When strontium iridium carbide (Sr2IrC) (Immm) is calculated with r²SCAN+rVV10, the dNN(Ir–C) is 1.92 Å and the dNN(Sr–C) is 2.69 Å.

When barium aluminum tantalum oxide (Ba2AlTaO6) (Fm-3m) is calculated with r2SCAN, the dNN(Al–O) is 1.98 Å, the dNN(Ta–O) is 2.01 Å and the dNN(Ba–O) is 2.82 Å.

When Ca4Ag3Bi intermetallic (R-3m) is calculated with r2SCAN, the dNN(Ca–Ag) is 3.03 Å and the dNN(Ca–Bi) is 3.26 Å.

We ran r2SCAN on SrNi2Cu3 (P6/mmm) and found that its dNN(Ni–Cu) is 2.46 Å and its dNN(Sr–Ni) is 2.95 Å.

We ran r²SCAN+rVV10 on C16H16ClNO2 (P-1) and found that its dNN(H–O) is 1.03 Å, its dNN(C–H) is 1.08 Å, its dNN(C–N) is 1.28 Å, its dNN(C–O) is 1.34 Å, its minimum C–C interatomic distance is 1.38 Å and its dNN(C–Cl) is 1.74 Å.

We ran r2SCAN on Eu2Ni12P7 (P-6) and found that its dNN(Ni–P) is 2.14 Å and its dNN(Eu–P) is 2.88 Å.

When RhIrIn4 intermetallic (P4/mmm) is calculated with r2SCAN, the dNN(Ir–In) is 2.75 Å and the dNN(Rh–In) is 2.75 Å.

We ran r2SCAN on NiAsP (Pmn2_1) and found that its dNN(Ni–P) is 2.24 Å and its dNN(As–P) is 2.33 Å.

We ran r²SCAN+rVV10 on yttrium palladium telluride (Y5PdTe4) (I4/m) and found that its dNN(Y–Pd) is 2.76 Å and its dNN(Y–Te) is 3.08 Å.

When NaAuNpSe3 (Cmcm) is calculated with r²SCAN+rVV10, the dNN(Au–Se) is 2.54 Å, the dNN(Np–Se) is 2.86 Å and the dNN(Na–Se) is 3.10 Å.

We ran r2SCAN on Ba2Pd6AlSn intermetallic (C2/m) and found that its dNN(Pd–Al) is 2.51 Å, its dNN(Pd–Sn) is 2.65 Å and its dNN(Ba–Pd) is 3.27 Å.

When Cs2KU2Si4O14 (P2/m) is calculated with r²SCAN+U, the dNN(Si–O) is 1.61 Å, the dNN(U–O) is 2.01 Å, the dNN(K–O) is 2.88 Å and the dNN(Cs–O) is 3.26 Å.

We ran r2SCAN on Sr6In5 intermetallic (Immm) and found that its dNN(Sr–In) is 3.47 Å.

We ran r²SCAN+rVV10 on rubidium indium aluminum bromide (RbInAl2Br8) (R-3) and found that its dNN(Al–Br) is 2.30 Å, its dNN(In–Br) is 3.32 Å and its dNN(Rb–Br) is 3.63 Å.

We ran r²SCAN+rVV10 on lithium holmium yttrium telluride (Li3Ho2YTe6) (C2/m) and found that its dNN(Li–Te) is 3.01 Å, its dNN(Ho–Te) is 3.05 Å and its dNN(Y–Te) is 3.07 Å.

When K2UOs3O12 (C2) is calculated with r2SCAN, the dNN(Os–O) is 1.86 Å, the dNN(U–O) is 2.06 Å and the dNN(K–O) is 2.81 Å.

When Ti5TaIn2 intermetallic (I4/mmm) is calculated with r2SCAN, the dNN(Ti–Ta) is 2.81 Å, the minimum Ti–Ti interatomic distance is 2.81 Å and the dNN(Ti–In) is 2.94 Å.

We ran r2SCAN on Y2HfIr4Ge3 (P-4m2) and found that its dNN(Ir–Ge) is 2.44 Å, its dNN(Hf–Ir) is 2.63 Å and its dNN(Y–Ge) is 3.11 Å.

We ran r²SCAN+rVV10 on Cs2Pd2RhS4 (Fmmm) and found that its dNN(Rh–S) is 2.34 Å, its dNN(Pd–S) is 2.36 Å and its dNN(Cs–S) is 3.54 Å.

When tungsten chloride (WCl5) (C2/m) is calculated with r²SCAN+U+rVV10, the dNN(W–Cl) is 2.27 Å.

When Na2Co(AsO4)(CO3) (P2_1/m) is calculated with r²SCAN+U, the dNN(C–O) is 1.23 Å, the dNN(As–O) is 1.68 Å, the dNN(Co–O) is 1.91 Å and the dNN(Na–O) is 2.26 Å.

We ran r2SCAN on YMg5Rh (Cmcm) and found that its dNN(Mg–Rh) is 2.73 Å, its dNN(Y–Rh) is 2.95 Å and its minimum Mg–Mg interatomic distance is 3.03 Å.

When La8AgAl2 (Immm) is calculated with r2SCAN, the minimum La–La interatomic distance is 2.91 Å, the dNN(La–Al) is 3.33 Å and the dNN(La–Ag) is 3.34 Å.

We ran r2SCAN on Ni2Si (Cmcm) and found that its dNN(Ni–Si) is 2.28 Å and its minimum Ni–Ni interatomic distance is 2.40 Å.

We ran r²SCAN+U on cesium rubidium manganese fluoride (Cs2RbMn2F7) (I4/mmm) and found that its dNN(Mn–F) is 2.10 Å, its dNN(Rb–F) is 2.99 Å and its dNN(Cs–F) is 3.04 Å.

When CsK2 intermetallic (P6_3/mmc) is calculated with r2SCAN, the minimum K–K interatomic distance is 4.55 Å and the dNN(Cs–K) is 5.40 Å.

When Y4AsSe3 (I4/mmm) is calculated with r2SCAN, the dNN(Y–As) is 2.80 Å and the dNN(Y–Se) is 2.89 Å.

We ran r2SCAN on MgPtSn2 intermetallic (P2_1/m) and found that its dNN(Pt–Sn) is 2.77 Å and its dNN(Mg–Pt) is 2.88 Å.

When barium copper arsenide (BaCu3As3) (Pm-3n) is calculated with r2SCAN, the dNN(Cu–As) is 2.36 Å and the dNN(Ba–Cu) is 3.73 Å.

When TlIn2AcBr6 (R3) is calculated with r²SCAN+rVV10, the dNN(Ac–Br) is 3.04 Å, the dNN(In–Br) is 3.10 Å and the dNN(Tl–Br) is 3.24 Å.

When Y2Pt4Ge3Sb (P-4m2) is calculated with r2SCAN, the dNN(Pt–Ge) is 2.40 Å, the dNN(Pt–Sb) is 2.67 Å and the dNN(Y–Ge) is 3.14 Å.

We ran r²SCAN+U+rVV10 on Na3Tl3VBr8 (R-3m) and found that its dNN(V–Br) is 2.70 Å, its dNN(Na–Br) is 2.93 Å and its dNN(Tl–Br) is 3.28 Å.